First-principles data

LiMnNb2O6 (R3) was studied in r²SCAN, where its calculated density equals 5.14 g/cm³, its cohesive energy Ec equals 6.06 eV per atom and its N(EF) equals 0.23 per eV per atom.
Mg2Pt (Pnma) was studied in r²SCAN, where its calculated density equals 7.74 g/cm³, its energy above the convex hull of competing phases equals 27 meV atom⁻¹, its cohesive energy Ec equals 3.75 eV per atom and its N(EF) equals 0.32 per eV per atom.
TaGeSi (P3₂12) was studied in r²SCAN, where its calculated density equals 10.25 g/cm³, its energy above the convex hull of competing phases equals 84 meV atom⁻¹, its cohesive energy Ec equals 5.80 eV per atom and its N(EF) equals 0.39 per eV per atom.
LuBS₃ (R3̄c) (non-spin-polarized) was studied in r²SCAN, where its calculated density equals 4.49 g/cm³ and its cohesive energy Ec equals 5.21 eV per atom.
ThP2 (P21/m) was studied in r²SCAN+rVV10, where its calculated density equals 7.23 g/cm³, its cohesive energy Ec equals 5.75 eV per atom and its N(EF) equals 0.095 per eV per atom.
Within r²SCAN, K₂NaBiO₄ (P2/c) is found to have a calculated density of 5.02 g/cm³, an energy above the convex hull of competing phases of -3 meV atom⁻¹ and a cohesive energy Ec of 3.52 eV per atom.
Within r²SCAN, Na₂MgSb₄O₁₂ (R3̄) is found to have a calculated density of 5.32 g/cm³, an energy above the convex hull of competing phases of 34 meV atom⁻¹ and a cohesive energy Ec of 4.37 eV per atom.
Mn6FeIr3 (Cmmm) was studied in r²SCAN, where its calculated density equals 11.82 g/cm³, its energy above the convex hull of competing phases equals 47 meV atom⁻¹, its cohesive energy Ec equals 4.86 eV per atom and its N(EF) equals 0.61 per eV per atom.
Within r²SCAN+rVV10, Ni₂HfTe₂ (P3̄m1) is found to have a calculated density of 8.49 g/cm³, an energy above the convex hull of competing phases of 95 meV atom⁻¹, a cohesive energy Ec of 4.80 eV per atom and a N(EF) of 0.18 per eV per atom.
iron dioxide (P4₂/mnm) was studied in r²SCAN, where its calculated density equals 4.94 g/cm³, its energy above the convex hull of competing phases equals -11 meV atom⁻¹ and its cohesive energy Ec equals 4.87 eV per atom.
Within r²SCAN, PbHgO₂ (R3̄m) is found to have a calculated density of 8.83 g/cm³ and a cohesive energy Ec of 2.99 eV per atom.
Within r²SCAN, RbPd₄As₂ (R3̄m) is found to have a calculated density of 7.50 g/cm³, a cohesive energy Ec of 3.67 eV per atom and a N(EF) of 0.56 per eV per atom.
Within r²SCAN, BaBOF₃ (Cc) is found to have a calculated density of 4.81 g/cm³ and a cohesive energy Ec of 5.84 eV per atom.
Within r²SCAN, KTiTe2 (P-6m2) is found to have a calculated density of 4.80 g/cm³, an energy above the convex hull of competing phases of 75 meV atom⁻¹ and a cohesive energy Ec of 3.50 eV per atom.
K3V(O2)4 (I-42m) was studied in r²SCAN+rVV10, where its calculated density equals 2.96 g/cm³, its energy above the convex hull of competing phases equals 140 meV atom⁻¹ and its cohesive energy Ec equals 4.03 eV per atom.
Within r²SCAN, Pb₂SiO₃(TeO₃) (Pmc2₁) is found to have a calculated density of 6.06 g/cm³, an energy above the convex hull of competing phases of 47 meV atom⁻¹ and a cohesive energy Ec of 4.71 eV per atom.